* SrIn2N2 (space group P63/mmc): HSE06+SOC ni(600 K) 3.7e+14 cm⁻³, ni(900 K) 2.7e+16 cm⁻³
* La₅AgS₈ (space group #82): r²SCAN+SOC ni(900 K) 1.9e+15 cm⁻³
* TiNiSi-type TiPtGe: r²SCAN+SOC (remark: The undoped crystal's own electrons and holes change the coefficient by 10 μV/K or more up to 10²⁰ per cm³ at 300 K, up to 10²¹ at 600 K and up to 10²¹ at 900 K, and the second set's often at heavier doping and lower temperature too. Those values hang on the overlap, and on giving electrons and holes the same relaxation time. HSE06 gives these bands no gap) ni(300 K) 1.2e+20 cm⁻³, ni(600 K) 3.1e+20 cm⁻³, ni(900 K) 6.4e+20 cm⁻³
* CdSnSbP (space group #24): HSE06+SOC ni(300 K) 3.6e+15 cm⁻³, ni(600 K) 2.3e+17 cm⁻³, ni(900 K) 1.4e+18 cm⁻³